DFT (PBEsol) gives GaAcBaO4 (space group I4mm, #107) a unit cell volume (Z = 2) of 202.4 Å³ and a volume per atom of 14.45 Å³.
DFT-LDA gives B2 AuTi (space group Pm-3m, #221) (remark: doubtful) a unit cell volume (Z = 1) of 32.51 Å³.
r2SCAN meta-GGA gives Cs2AgHgF6 (space group P42/mnm) a unit cell volume of 378.4 Å³ and a number of formula units Z of 2.
r2SCAN meta-GGA gives GdCu2In (space group Fm-3m) a unit cell volume (Z = 4) of 292.2 Å³.
r²SCAN+rVV10 predicts that CdAuCuGeTe4 (space group I-4, #82) has a unit cell volume (16 atoms) of 472.7 Å³.
DFT-LDA predicts that NaInO2 (space group R-3m) has a unit cell volume (hexagonal axes, Z = 3) of 142.8 Å³.
MACE-MPA-0 (machine-learned potential) predicts that BiIn2SbS6 (space group Pmn2_1, #31) has a unit cell volume of 512.4 Å³ and a number of formula units Z of 2.
HSE12s gives wurtzite magnesium telluride a unit cell volume of 134.0 Å³ and a number of formula units Z of 2.
HSE06 hybrid DFT predicts that Fe17O18 (space group P-1, #2) has a unit cell volume of 360.1 Å³ and a number of atoms in the cell of 35.
r2SCAN meta-GGA gives CuRbCl2 (space group C2/m, #12) a unit cell volume (8 atoms) of 322.5 Å³.
r²SCAN+rVV10 predicts that TlCs2Br5 (space group Pnma, #62) has a unit cell volume (64 atoms) of 2392 Å³.
CHGNet 0.3.0 (machine-learned potential) predicts that ZrGeO4 (zirconium germanate) (space group P2/c, #13) has a unit cell volume (Z = 2) of 152.5 Å³.